According to HSE06+D3, AlCdSbS (R3m, #160) has a formation energy of -0.51 eV/atom. At the DFT-r2SCAN level, BaGe7P12 (R-3) (at 600 K) shows a third-order anharmonic force in classically sampled thermal configurations as a percent of the harmonic force of 22, a four-phonon scattering as a percentage of all scattering of heat-carrying phonons of 15 and a percentage of lattice thermal conductivity from wave-like tunnelling of 10. At the HSE06 + spin-orbit coupling level, electrons in hexagonal BaTiO3 (P63/mmc) shows a thermoelectric power (TEP) at 300 K with doping of 1e+18 per cubic centimetre of -443 μV K⁻¹, a thermoelectric power (TEP) at 300 K with doping of 1e+19 per cubic centimetre of -250 μV K⁻¹, a thermoelectric power (TEP) at 300 K with doping of 1e+20 per cubic centimetre of -88 μV K⁻¹ and a thermoelectric power (TEP) at 300 K with doping of 1e+21 per cubic centimetre of -62 μV K⁻¹. According to DFT-r2SCAN, EuSO5H (P2_1/c, #14) has a Bader volume averaged over Eu sites of 14.7 Å^3, a Bader volume averaged over H sites of 2.3 Å^3, a Bader volume averaged over S sites of 3.3 Å^3 and a Bader volume averaged over O sites of 13.8 Å^3. According to PET-OMat-S (machine-learned potential), MoRuSi (I4mm) has a c44 of 112.0 GPa, a polycrystalline Poisson's ratio ν (Hill average) of 0.305, a polycrystalline longitudinal sound velocity of 6.523 km s⁻¹, a polycrystalline transverse sound velocity of 3.454 km s⁻¹ and a Debye temperature from elastic constants of 480.4 K. According to DFT (LDA), Na2SiO3 (Cmc2_1, #36) has an electron effective mass m* of 0.47 m0. At the DFT-HSE06 level, Ta2NbAl9 (Fmmm) (remark: doubtful: it includes the strain energy of another functional's geometry) shows a formation energy of -0.44 eV/atom. According to DFT-r2SCAN, clinoenstatite (MgSiO3) (P2_1/c, #14) has a mean coefficient of linear thermal expansion at 1000 K of 10.9 ppm/°C and a mean coefficient of linear thermal expansion at 1300 K of 11.1 ppm/°C. According to DFT-HSE06, Sr3Fe2Se6O18 (R-3c, #167) has a calculated smallest direct gap of 3.50 eV. According to DFT-r2SCAN, the (11-1) facet of AlSbO4 (P2/c, #13) has a surface energy of 1.43 J m⁻². According to DFT-r2SCAN, CaMgAu4 (P6/mmm) has a volume of 20.8 Å^3/atom. According to r2SCAN with HSE06 band edges, an Al_Mg center in ZnHgMg2S4 (I-42m, #121) (optimal growth conditions for forming the defect) (remark: further charges may be stable) has a formation energy in the +1 charge state with the Fermi level at the valence band maximum of -1.64 eV and a formation energy in the -1 charge state with the Fermi level at the valence band maximum of 4.49 eV. According to r2SCAN+rVV10, ThMgBa2S5 (Cmc2_1, #36) has a NN Mg–S separation of 2.40 Å, a NN Th–S separation of 2.78 Å and a NN Ba–S separation of 3.06 Å. At the HSE06 + spin-orbit coupling level, Hf5Ba6S16 (I4/mmm, #139) shows a Seebeck coefficient at zero doping and 900 K with 1/τ(E) ∝ DOS(E) of -744 μV K⁻¹. According to DFT-r2SCAN, CoAsS (Pmn2_1, #31) has a S rms displacement from equilibrium along a, ⟨u_a²⟩^(1/2), at 298 K of 0.062 Å, a √⟨u_b²⟩ of S at 298 K of 0.059 Å and a square root of the c-axis mean-square displacement (MSD) of S at 298 K of 0.058 Å. At the DFT-r2SCAN level, the (10-11) facet of IrNi3La2 (R-3m, #166) (ISPIN = 1) shows an electron work function of 2.81 eV.